DFT results

PBE gives tetragonal AgAl4 in I4/mmm a unit cell volume (Z = 2) of 166.5 Å³. MACE-MPA-0 (machine-learned potential) gives monoclinic Al3GaN2P2 in Pm a unit cell volume of 121.7 Å³ and a number of formula units Z of 1.